Task: estimate the r2SCAN+rVV10 result for Fm-3m TiN(100) on I-42d CuAlTe2(001) (remark: this method failed a lab check: work of separation).
Answer: interface separation energy 0.481 J/m2

Q: What does r2SCAN with HSE06 band edges give for Zr vacancy in ZrTiO4 [P2/c] (in the growth that favours it most)?
A: The energy of formation for net charge -4 with the electron chemical potential at the VBM is 13.25 eV.

Task: estimate the r2SCAN shifted to the HSE06 gap result for Mg2SiO4 [P-3m1].
Answer: optical absorption edge at 1 μm⁻¹ (direct transitions only) 7.12 eV, calculated onset–gap separation (E_onset − E_gap) 0.45 eV, optical absorption edge at 10 μm⁻¹ (direct transitions only) 7.76 eV, direct contribution to the absorption coefficient at 589 nm 0.00 per μm and maximum theoretical PV efficiency for a 0.5-micrometer-thick absorber (direct absorption only) 0.0 %

Task: estimate the r2SCAN+U result for orthorhombic AgCuRhO4 [No. 74].
Answer: V_zz at the Ag nucleus 4.73 ×10²¹ V/m², η_Q(Ag) 0.26, V_zz at the Cu nucleus -11.4 ×10²¹ V/m², η_Q(Cu) 0.32, Cu quadrupolar coupling magnitude 60.9 MHz and Cu NQR frequency ν_NQR (highest line) 31.0 MHz

Task: estimate the r2SCAN+rVV10 result for Pnma Sb2Se3(101) on F-43m GaP(110), fit 2.
Answer: interface separation energy 0.353 J/m2, shortest interatomic distance across the interface 2.63 angstrom and potential step due to the interface dipole -0.434 eV

Task: estimate the r²SCAN result for monoclinic Ba2NbVS6 [No. 12].
Answer: calculated lowest direct bandgap 0.18 eV

Task: estimate the DD-RSH-CAM result for a C-on-O substitution in alpha-PbO2-type titanium dioxide (remark: further charges may be stable).
Answer: E(4+/3+) - E_VBM 3.29 eV, E_CBM - E(4+/3+) 1.59 eV, E(3+/2+) - E_VBM 3.42 eV, E_CBM - E(3+/2+) 1.46 eV, E(2+/2-) - E_VBM 3.49 eV and E_CBM - E(2+/2-) 1.39 eV

Q: What does DFT-LDA give for a Ca-on-Rb substitution in orthorhombic RbBaBr3 [No. 59] (1/6 substitution) (remark: doubtful: it includes the strain energy of another functional's geometry)?
A: The ΔE_sub is 1.02 eV.

Q: What does r2SCAN+rVV10 give for the Ir (111)/Ti2N (110) interface (remark: this method failed its lab check)?
A: The work of interfacial separation per unit area is 4.55 J/m2 and the metal–substrate work of adhesion W_a (not exceeding 2σ_metal) is 4.55 J/m2.

Task: estimate the r²SCAN result for monoclinic Ho5SiS5 (10-1) [No. 8].
Answer: surface energy σ 0.65 J/m2

Q: What does GGA-PBEsol give for hexagonal W2Fe3Si [No. 194] (uud spin arrangement)?
A: The net spin moment is 0.15 Bohr magnetons per atom.

Task: estimate the r2SCAN with HSE06 band edges result for Co on Zn's site in Zn2MoO4(TeO3) [P21] (site 2a at 0.02 0 0.26).
Answer: E_CBM - E(2+/+) 4.18 eV, E(+/0) - E_VBM 1.70 eV, E_CBM - E(+/0) 3.10 eV, E(0/-) - E_VBM 4.16 eV and E_CBM - E(0/-) 0.64 eV

Task: estimate the evGW0 from r2SCAN result for (NH4)6Zn6RhF21 [R-3].
Answer: smallest direct gap from eigenvalue self-consistent GW0 6.38 eV

Q: What does r²SCAN give for B-type lutetium oxide?
A: The electron effective mass at 22° from the c axis is 0.83 m0, the electron effective mass along the b axis is 0.85 m0 and the electron effective mass m_e* at 2° to [101] is 1.6 m0.

Q: What does HSE06 + spin-orbit coupling give for electrons in Ag4SiO4 [P42/n]?
A: The Seebeck coefficient at room temperature and a carrier concentration of 1e+18 cm⁻³ is -463 μV/K, the Seebeck coefficient at room temperature and a carrier concentration of 1e+19 cm⁻³ is -268 μV/K, the Seebeck coefficient at room temperature and a carrier concentration of 1e+20 cm⁻³ is -102 μV/K and the Seebeck coefficient at room temperature and a carrier concentration of 1e+21 cm⁻³ is -27 μV/K.

Task: estimate the r²SCAN result for Ba2EuBiO6 [P-1].
Answer: energy separation to the next valence band of the same spin 0.03 eV

Task: estimate the r²SCAN result for tetragonal Zr4RuRh3 [No. 139].
Answer: imaginary part of the interband dielectric function at 0.5 eV 71, imaginary part of the interband dielectric function at 0.75 eV 38, imaginary part of the interband dielectric function at 1 eV 24, imaginary part of the interband dielectric function at 1.25 eV 19, imaginary part of the interband dielectric function at 1.5 eV 17 and imaginary part of the interband dielectric function at 2 eV 14

Q: What does r²SCAN give for Ti2HfC3 [Immm]?
A: The room-temperature resistivity is 15.5 uOhm cm.

Task: estimate the r²SCAN result for orthorhombic Sr2Au3Ga [No. 25] (remark: metallic, and in good metals electrons carry most of the heat).
Answer: B/G 3.05, longitudinal sound velocity 2.96 km s⁻¹, shear-wave speed c_s 1.42 km s⁻¹, mean sound velocity v_m 1.59 km s⁻¹, Debye temp. 161 K and amorphous limit of the lattice thermal conductivity 0.37 W/(m K)

Task: estimate the HSE result for a Se-on-Zr substitution in non-crystalline Zr33.33O66.67 (at.%) (mean value for the sites sampled) (remark: this method failed its lab check; a learned potential made the glass).
Answer: U_eff (q = +1) -1.04 eV and U_eff (q = 0) 2.96 eV

Q: What does r²SCAN give for tetragonal Ru2GaGe [No. 123]?
A: The real part of the dielectric constant at a wavelength of 633 nm is 9.0 and the imaginary part of the dielectric function at 633 nm is 10.

Task: estimate the r2SCAN+rVV10 result for C12H13N3O [P-1].
Answer: convex hull distance ΔE_hull 144 meV atom⁻¹, cohesive energy 4.97 eV per atom and mass density 1.38 g/cm3

Task: estimate the r2SCAN+U+rVV10 result for the (40-1) facet of monoclinic Cu(CO)(HF)(BF4) [No. 11].
Answer: surface energy σ 0.17 J/m2

Task: estimate the r²SCAN result for monoclinic ordered Rb0.5Li0.5NdMo2O8 [No. 15].
Answer: avg. Bader charge (Rb) 0.91 e, avg. Bader charge (Li) 0.92 e, avg. Bader charge (Nd) 2.32 e, avg. Bader charge (Mo) 2.75 e and avg. Bader charge (O) -1.09 e